Simulation summary

Formula  Symmetry  Theory  Result
trigonal NaTlS  P3m1  DFT (PBEsol)  formation energy per atom -0.65 eV/atom
trigonal ZnMnF<sub>6</sub>  P-31c  r2SCAN+U  shear modulus μ 35.4 GPa; elastic modulus 85.4 GPa; Poisson's coefficient ν 0.21; calculated density 4.27 g cm⁻³; bulk modulus B 47.0 GPa; A<sub>U</sub> 0.51